formula  symmetry  functional  computed minimum direct band gap with spin-orbit coupling [eV]
monoclinic WRaN3  C2/m, no. 12  r2SCAN  1.48